Hf$_{3}$Ti$_{2}$N$_{5}$ (Immm) was studied in SevenNet-l3i5 (machine-learned potential), where its volume of the unit cell equals 219.4 Å³, its number of formula units Z equals 2 and its volume per atom equals 10.97 Å³.
Within r²SCAN, V2Fe4AlSi (R-3m) is found to have a volume of the unit cell (hexagonal axes, 24 atoms) of 268.3 Å³.
CrB-type NbB was studied in revPBE+D3, where its volume of the unit cell equals 87.76 Å³, its number of formula units Z equals 4 and its volume per atom equals 10.97 Å³.
Within r²SCAN, Rh$_{3}$Au$_{2}$Al$_{4}$ (I4/mmm) is found to have a volume of the unit cell (18 atoms) of 257.8 Å³.
Within GGA-PBEsol, rock-salt HfC (Fm$\bar{3}$m) is found to have a volume of the unit cell of 97.92 Å³, a number of atoms in the cell of 8 and a volume per atom of 12.24 Å³.
Mo$_{3}$SeCl$_{7}$ (Cm) was studied in r2SCAN+U+rVV10, where its volume of the unit cell equals 508.0 Å³ and its number of atoms in the cell equals 22.
ordered AlSb$_{0.5}$As$_{0.5}$ (P$\bar{4}$m2) was studied in RPBE+D3, where its volume of the unit cell equals 105.3 Å³ and its number of atoms in the cell equals 4.
wurtzite AlN (P6$_{3}$mc) was studied in LDA, where its volume of the unit cell (Z = 2) equals 41.03 Å³.
Within B1WC, CuAlBr$_{4}$ (I$\bar{4}$) is found to have a volume of the unit cell (12 atoms) of 349.7 Å³.
Within r²SCAN, Mg$_{2}$Zn$_{2}$Mo$_{5}$N$_{9}$ (P3m1) is found to have a volume of the unit cell of 175.7 Å³ and a number of atoms in the cell of 18.
Within BEEF-vdW, ordered Cd$_{0.2}$Hg$_{0.8}$Se (I$\bar{4}$) is found to have a volume of the unit cell of 633.2 Å³, a number of atoms in the cell of 20 and a volume per atom of 31.66 Å³.
TiNbMoRu (F$\bar{4}$3m) was studied in r²SCAN, where its volume of the unit cell (Z = 4) equals 249.1 Å³.
Nb$_{2}$Co$_{3}$Al (P6$_{3}$/mmc) was studied in r²SCAN, where its volume of the unit cell equals 165.1 Å³ and its number of formula units Z equals 2.
V$_{2}$ZrPd$_{4}$Ge$_{2}$Si$_{2}$ (Immm) was studied in HSE (remark: doubtful), where its volume of the unit cell equals 341.8 Å³ and its number of atoms in the cell equals 22.
Within GGA-PBEsol, NaScSSe (P3m1) is found to have a volume of the unit cell of 93.34 Å³ and a number of formula units Z of 1.
SnZn$_{3}$Se$_{3}$Te (Pm) was studied in rVV10, where its volume of the unit cell (Z = 1) equals 220.9 Å³.